BaSO$_3$ in P2$_1$/m, monoclinic by MACE-MPA-0+D3(BJ) (machine-learned potential) -> volume of the conventional unit cell 169.2 Å³, number of formula units Z 2, volume per atom 16.92 Å³